Computed values

DFT-r2SCAN run on ZnScCrS4 (Imma) finished: net magnetic moment μ = 0.00 Bohr magnetons per atom
DFT-r2SCAN run on Ir1 La1 Si1 (P6_3/mmc, #194) finished: Vzz(La) = -15.2 ×10²¹ V/m², EFG asymmetry parameter η at the La site = 0.00, magnitude of CQ(La) = 75.5 MHz, highest NQR transition frequency for La = 16.2 MHz, Vzz(Si) = 3.63 ×10²¹ V/m², EFG asymmetry parameter η at the Si site = 0.00
DFT-r2SCAN run on Ca1 La1 Ru1 Y2 (P4/mmm, #123) finished: bare Drude plasma energy = 2.92 eV, smallest eigenvalue of the unscreened plasma frequency tensor = 2.66 eV, position of the lowest plasmon resonance = 10.57 eV, localised surface plasmon Q factor (−ε1/ε2) for 633 nm light = 0.26, absorptance averaged over the solar spectrum in the opaque limit = 43 %, visible light transmittance of a 10 nm film = 34 %
r2SCAN+rVV10 run on Br3 Ca1 H3 S1 (Cm, #8) finished: enthalpy of formation = -1.01 eV atom⁻¹
r2SCAN+U+rVV10 run on Cl6 In1 Mn1 Na2 (R3, #146) finished: volume = 24.2 A^3/atom
r2SCAN+rVV10 run on film of I-42m Zr3GeO8 (101) on F-43m CdTe (110) finished: interfacial work of separation = 0.71 J m-2, closest atomic contact across the interface = 2.21 Å
r2SCAN+rVV10 run on Ba1 Pa1 S4 Tl1 (I4mm, #107) finished: n(Tl 6s) per atom summed over filled states = 1.9, VBM-referenced center of mass of the occupied Tl 6s partial DOS = -3.87 eV, n(Tl 6p) per atom summed over filled states = 0.8, n(Ba 5p) per atom summed over filled states = 6.0, VBM-referenced center of mass of the occupied Ba 5p partial DOS = -12.51 eV, n(Pa 6d) per atom summed over filled states = 2.9
DFT-r2SCAN run on Al1 Ga1 Mg1 O4 (P4_122, #91) finished: conduction-band Fröhlich electron–phonon coupling constant = 1.42, conduction-band polaron binding energy = 132 meV, polaron mass for electrons = 0.47 m₀, Fröhlich polaron coupling constant for holes = 3.81, hole polaron stabilization energy = 369 meV, h⁺ polaron eff. mass = 8.0 m₀
r2SCAN + spin-orbit coupling run on Ni2 Se6 Ta1 (C2/m, #12) finished: spin magnetisation = 0.05 T
DFT-r2SCAN run on Ni1 Pd1 Si2 (P2_1/m, #11) finished: mean on-site force constant Φii of Ni = 146 N/m, mean on-site force constant Φii of Pd = 165 N/m, mean on-site force constant Φii of Si = 152 N/m
EAM (force field) run on Co4 Ni3 Pd1 (P-6m2, #187) finished: bulk modulus K = 173 GPa
r2SCAN+rVV10 shifted to the HSE06 gap run on C18H22CuN4O6 (P-1, #2) finished: principal refractive index at 589 nm (28° from a) = 1.54, n at 589 nm along the indicatrix axis 24° from the crystallographic c axis = 1.76, refractive index at 589 nm for light polarized at 39° to b = 1.84
DFT-r2SCAN run on Ca2 In1 O8 Rh3 (R3m, #160) finished: bulk modulus K = 156 GPa
DFT-r2SCAN run on Ni1 Ti4 Zn5 (P4/mmm, #123) finished: spectral width of the indefinite-permittivity range = 0.00 eV, mean interband ε″ (800–2500 nm) = 31
DFT-r2SCAN run on Ge4 Pb1 Sn1 (Imm2, #44) finished: lowest q = 0 optical phonon frequency ν_opt (minus sign if imaginary) = 34.66 cm^-1
DFT-r2SCAN run on ordered Sc0.4In0.2Al0.4N (C2/m, #12), under biaxial strain of +1% in the (001) plane finished: strain energy per atom = 2.728 meV atom⁻¹, mean in-plane stress (negative in compression) = 4.070 GPa
r2SCAN+rVV10 run on In3 Nb1 Ti4 (P4/mmm, #123) finished: calculated bandgap = 0.00 eV
DFT-r2SCAN run on Nb1 Ta4 W3 (Pmmm, #47) finished: D(EF) with spin-orbit interaction = 0.89 per eV per atom, E_coh (SOC) = 7.47 eV atom⁻¹
DFT-r2SCAN run on HfZrInC (P-6m2) finished: elastic constant C11 = 279 GPa, elastic constant C12 = 67.1 GPa, elastic constant C13 = 64.1 GPa, elastic constant C33 = 247 GPa, elastic constant C44 = 84.3 GPa
r2SCAN+rVV10 shifted to the HSE06 gap run on K5CoO2Te (P4/mmm) finished: calculated offset of the absorption onset above the band gap = 0.00 eV, photon energy at which the direct absorption coefficient reaches 10 μm⁻¹ = 2.61 eV, direct-transition absorption coefficient α(589 nm) = 0.00 per μm, limiting efficiency of a 0.5-micrometre-thick solar cell based on the direct absorption spectrum = 15.3 %
SevenNet-0+D3(BJ) (machine-learned potential) run on Al7GaC2O8 (Cm) finished: enthalpy of formation = -2.22 eV atom⁻¹
DFT-r2SCAN run on Cr1 Ni7 (P-6m2, #187) finished: imaginary part of the interband dielectric function at 3 eV = 14, imaginary part of the interband dielectric function at 5 eV = 6.4
SevenNet-0 (machine-learned potential) run on Zn2HfSe4 (I-42m) finished: elastic tensor component C44 = 16.38 GPa, Poisson's ratio from the Hill-averaged bulk and shear moduli = 0.303, isotropic aggregate VP = 2.876 km/s, polycrystalline shear wave velocity = 1.529 km/s, Debye temperature (elastic) = 169.3 K
DFT-PBEsol run on Sc3GaAl3Ge2 (P-62m) finished: calculated bandgap = 0.00 eV
DFT-HSE06 run on Au3 Nb1 (P4/nmm, #129) finished: volume = 17.7 A^3/atom
DFT-r2SCAN run on LuCoIr2B2 (Cmmm) finished: Vzz(Lu) = 14.0 ×10²¹ V/m², EFG asymmetry parameter η at the Lu site = 0.83, magnitude of CQ(Lu) = 1183 MHz, highest NQR transition frequency for Lu = 235 MHz, Vzz(Co) = -1.29 ×10²¹ V/m², EFG asymmetry parameter η at the Co site = 0.42
DFT-r2SCAN run on MgHfO3 (R-3) finished: effective mass of electrons = 2.80 m₀
PBEsol+DMFT run on Co1 Ge1 Mn1 (P6_3/mmc, #194) finished: maximum long-time d-shell magnetic moment in the paramagnetic phase = 2.748 μ_B, instantaneous d-shell moment (maximum over sites) = 3.091 μ_B
DFT-r2SCAN run on Ag2 O6 Pm1 Pu1 (R-3, #148) finished: enthalpy of formation = -2.04 eV atom⁻¹
r2SCAN+rVV10 with HSE06 band edges run on P4_2/mnm IrO2 (101)/Cmc2_1 Al4CO4 (010) interface (remark: this method failed a lab check: a barrier's change between two metals on one substrate) finished: electron Schottky barrier = 2.03 eV, hole Schottky barrier = 3.18 eV
DFT-HSE06 run on Ag1 Br2 Cs1(021) (Cmcm, #63), Cs-terminated, with Br beneath, from the bulk band edges finished: surface ionisation energy = 5.91 eV
DFT-PBEsol run on Al1 Mn5 Ta4 (P4/mmm, #123), neutral aluminum vacancy defect (v_Al), vs. pure elements, 40 atoms/cell finished: energy of formation = 3.72 eV